DFT results

Compound, Symmetry, Theory, Result
Er6CoTe2, Amm2, r²SCAN+rVV10, V_zz(Co) 5.44 ×10²¹ V/m²; quadrupole asymmetry parameter for cobalt 0.56; magnitude of e²qQ/h at the Co site 55.3 MHz; highest Co NQR frequency 11.5 MHz; V_zz(Te) -9.96 ×10²¹ V/m²; quadrupole asymmetry parameter for tellurium 0.20
Y4Ir3Ga, Pmm2, r2SCAN meta-GGA, R(450 nm) 55 %; R(550 nm) 56 %; R(633 nm) 58 %; R(650 nm) 58 %